With GGA-PBEsol, we obtain for HfZrW₂Cr₂ (#44) a conventional cell volume of 195.0 Å³ and a number of formula units Z of 2.